## MnLaSrSbO6 in Pc
r²SCAN+U results
T_ord (mean field): 30 K
Curie-Weiss temperature θCW: -77 K

## CoRb2O3 in Cmce
DFT (r2SCAN) results
T_ord (mean field): 1040 K
Curie-Weiss temperature θCW: -1040 K
energy span of the magnon dispersion: 119 meV
fastest spin-wave speed: 53 km s⁻¹
minimum spin-wave velocity: 4.9 km s⁻¹